Computed values

r2SCAN+rVV10 predicts that amorphous Ta54Zr46 oxide (remark: a learned potential made the glass) has a mass density ρm of 6.99 g cm⁻³. r2SCAN+rVV10 gives D022 NbAl3 [I4/mmm] a crystallographic density Dx of 4.60 g cm⁻³, a ΔE vs. competing phases of -79 meV atom⁻¹, a cohesive energy of the solid of 4.98 eV atom⁻¹ and a N(EF) of 0.13 per eV per atom. As measured, NbAl3 (DO22, I4/mmm) has a density of 4.5 g/cm³ (approximate). optB86b-vdW predicts that Ba2CuPt [#160] has a crystallographic density Dx of 6.28 g cm⁻³, a ΔE vs. competing phases of 35 meV atom⁻¹ and a N(EF) of 1.06 per eV per atom. r²SCAN predicts that Ge3SnTe4 [#221] has a crystallographic density Dx of 6.256 g cm⁻³, an average nearest-neighbor distance ⟨dNN⟩ of 3.040 Å, an a of 6.081 Å, an average nearest-neighbor distance around Sn (CN = 6) of 3.040 Å and an average nearest-neighbor distance around Ge (CN = 6) of 3.040 Å. r²SCAN predicts that cubic pyrochlore Ge2O7Y2 has a crystallographic density Dx of 5.90 g cm⁻³, a ΔE vs. competing phases of -54 meV atom⁻¹ and a cohesive energy of the solid of 6.09 eV atom⁻¹. r²SCAN predicts that CaMgO2 [#10] has a crystallographic density Dx of 3.17 g cm⁻³, a ΔE vs. competing phases of 92 meV atom⁻¹ and a cohesive energy of the solid of 5.37 eV atom⁻¹. r²SCAN gives Ca6S2Se3Te [#12] a crystallographic density Dx of 3.541 g cm⁻³, an average nearest-neighbor distance ⟨dNN⟩ of 2.906 Å, an a of 7.278 Å, a cell length b of 12.60 Å, a c-axis lattice parameter of 7.265 Å and a β angle of the conventional unit cell of 109.6 degrees. r²SCAN gives Ba2MgO2I2 [I4/mmm] a crystallographic density Dx of 5.20 g cm⁻³ and a cohesive energy of the solid of 4.46 eV atom⁻¹.